Simulation summary

Within DFT-PBEsol, AgRbO₂ [Pmmm] is found to have a conventional cell volume (4 atoms) of 67.94 Å³.
Within DFT-PBEsol, HgZnSeTe [R3m] is found to have a conventional cell volume (hexagonal axes, 12 atoms) of 338.8 Å³.
Within PBE0, GaCsF₄ [P4/mmm] is found to have a conventional cell volume of 99.42 Å³ and a number of atoms in the cell of 6.
Within DFT-r2SCAN, Cu2SbAs [Amm2] is found to have a conventional cell volume (8 atoms) of 153.8 Å³.